{"compound": "Pu3V2N6", "space_group": "I4/mmm", "method": "DFT (r2SCAN)", "formation energy relative to the convex hull [meV/atom]": 0.0, "cohesive energy (E_coh) [eV/atom]": 5.82, "density of states at the Fermi level [per eV per atom]": 0.42, "bare Sommerfeld coefficient [mJ/(mol K²)]": 10.8, "mass density [g cm⁻³]": 11.06, "ΔHf (incl. SOC) [eV/atom]": -1.478}